[PBE0] tetragonal RbN3 [P4/mmm, tetragonal]: calculated bandgap = 5.76 eV
[HSE] trigonal WB2PS3 [P-3m1, trigonal]: calculated bandgap = 0.96 eV
[HSE] trigonal Ga2As2Te5 [P-3m1, trigonal]: calculated bandgap = 0.68 eV
[r2SCAN+rVV10] NaPtSb [P63mc]: calculated bandgap = 0.00 eV
[HSE] trigonal GaTeBr [P3m1, trigonal]: calculated bandgap = 2.55 eV
[r²SCAN] hexagonal Th2CN4 [P6_3/mmc, hexagonal]: calculated bandgap = 2.44 eV
[r²SCAN] orthorhombic HgBaS2 [Pmc2_1, orthorhombic]: calculated bandgap = 1.47 eV
[HSE06@PBE] cubic ordered In0.25Al0.75Sb [P-43m, cubic]: calculated bandgap = 1.45 eV
[HSE06@PBE] tetragonal SiS2, -4.5% biaxial strain in the (001) plane: calculated bandgap = 3.71 eV
[r2SCAN+D4] orthorhombic SbBrCl2 [Pnma, orthorhombic]: calculated bandgap = 3.77 eV
[HSE] monoclinic ordered Rb0.75Na0.25Ge [Cc, monoclinic]: calculated bandgap = 1.45 eV
[HSE] tetragonal BeKSb [P4/nmm, tetragonal]: calculated bandgap = 0.57 eV